We ran PBEsol on HSE06 bands+SOC on CaSr2Sb2 [P-3m1] and found that its 300 K electron mobility averaged over x, y and z is 98.90 cm²/Vs, its ab-plane electron mobility μ$_{e}$ at T = 300 K is 93.28 cm²/Vs, its electron mobility along the c axis at 300 K is 110.2 cm²/Vs, its hole mobility at 300 K averaged over x, y and z is 84.57 cm²/Vs, its μ$_{h}$ in the basal plane at 300 K is 39.20 cm²/Vs and its hole mobility μ$_{h}$ along [001] at 300 K is 175.3 cm²/Vs.
When zinc-blende BeS [F$\bar{4}$3m, #216] is calculated with PBEsol on HSE06 bands+SOC, the 300 K electron mobility averaged over x, y and z is 511.3 cm²/Vs, the μ$_{e}$ along the stress axis at 300 K is 511.3 cm²/Vs, the electron mobility μ$_{e}$ at 300 K averaged over directions normal to the stress axis is 511.3 cm²/Vs, the hole mobility at 300 K averaged over x, y and z is 138.1 cm²/Vs, the μ$_{h}$ along the stress axis at 300 K is 138.1 cm²/Vs and the average μ$_{h}$ normal to the stress axis at 300 K is 138.1 cm²/Vs.